crystal & symmetry & method & result \\
\hline
Ga2 S3 Te2 & C2/m & LDA & cell volume (Z = 2) 333.9 Å³ \\
Ga1 In1 P1 Sb1 & P222$_1$ & SG4 & cell volume 213.5 Å³; number of atoms in the cell 8 \\
Cs1 I3 Na2 & P$\bar{3}$m1 & r²SCAN & cell volume (6 atoms) 244.9 Å³ \\
YCdAsO & P4/nmm & MACE-MPA-0 (machine-learned potential) & cell volume 153.1 Å³; number of formula units Z 2; volume per atom 19.14 Å³ \\
As5 Mg6 Se5 Zr4 & P$\bar{3}$m1 & LDA & cell volume (20 atoms) 391.6 Å³; volume per atom 19.58 Å³ \\
C5 Mo1 Ti3 V1 & Cm & HSEsol & cell volume 190.3 Å³; number of formula units Z 2 \\
Mo6 Ti1 & Fmmm & EAM (force field) & cell volume (Z = 4) 444.0 Å³ \\
Sn2Se3S & R-3m & MACE-MPA-0 (machine-learned potential) & cell volume (hexagonal axes) 969.2 Å³; number of formula units Z 6; volume per atom 26.92 Å³ \\
SrCe2S4 & I-42d & r²SCAN & cell volume 669.8 Å³; number of atoms in the cell 28 \\
C5 N1 V3 Zr3 & P4/mmm & r²SCAN+D3(BJ) & cell volume 132.4 Å³; number of atoms in the cell 12 \\
Al3 Ba1 Cu2 & P6/mmm & r²SCAN & cell volume (Z = 1) 115.1 Å³ \\
Pd2 Pt3 Zn4 & P$\bar{3}$m1 & PET-OMat-S (machine-learned potential) & cell volume (Z = 1) 132.6 Å³ \\
rock-salt calcium monoselenide & Fm$\bar{3}$m & r²SCAN & cell volume (8 atoms) 208.8 Å³ \\
nickel monogermanide & P6$_3$/mmc & PBEsol & cell volume (4 atoms) 54.48 Å³ \\
Ge4 P4 Ru1 & P1 & PET-MAD-S 1.6 (machine-learned potential) & cell volume (Z = 1) 164.7 Å³ \\
Hg3 Se2 Sn2 Te3 & R3m & MACE-MPA-0 (machine-learned potential) & cell volume (hexagonal axes) 859.1 Å³; number of formula units Z 3; volume per atom 28.64 Å³ \\
C$_7$H$_6$FNO & P2$_1$/c & r²SCAN+rVV10 & cell volume (64 atoms) 617.0 Å³ \\
KYHf3CN4 & R3m & r²SCAN & cell volume (hexagonal axes, Z = 3) 414.3 Å³ \\
Mg2 Pt1 Si1 & P6$_3$/mmc & r²SCAN & cell volume (8 atoms) 134.8 Å³; volume per atom 16.85 Å³ \\
Al1 Se8 V4 & F$\bar{4}$3m & r²SCAN & cell volume (Z = 4) 1063 Å³; volume per atom 20.43 Å³ \\
Ga3 Pt2 Sc2 Si1 & Cm & r²SCAN & cell volume 264.0 Å³; number of atoms in the cell 16; volume per atom 16.50 Å³ \\
SrCdSb2 & P21/m & r²SCAN+rVV10 & cell volume 236.6 Å³; number of atoms in the cell 8 \\
Co2 La1 Si1 & R$\bar{3}$m & r²SCAN & cell volume (hexagonal axes, 12 atoms) 222.6 Å³; volume per atom 18.55 Å³ \\
Ag1 Cl6 Cs2 Ir1 & Fm$\bar{3}$m & r²SCAN & cell volume (Z = 4) 1065 Å³; volume per atom 26.63 Å³ \\